Simulation summary

Formula; Symmetry; Case; Theory; Result
BiSe2; C2/m; at 300 K; r2SCAN+rVV10; "κph ∥ a 1.2 W/(m K); κL along b 3.1 W/(m K); phonon thermal conductivity parallel to c 1.3 W/(m K)"
Ga2ZnTeS3; P1; -; r2SCAN; computed E_gap 2.15 eV
TlBa3Br; P21/m; -; r2SCAN+rVV10; "upper limit of the phonon spectrum 106 cm⁻¹; ⟨ωph⟩ 65 cm⁻¹; first-moment Debye temperature 125 K; largest phonon band gap 0 cm⁻¹; ZPVE 12.1 meV per atom; specific heat at constant volume at 298 K 0.177 J/(g K)"
Ba5SiBi2; Pnma; -; HSE06; computed E_gap 0.86 eV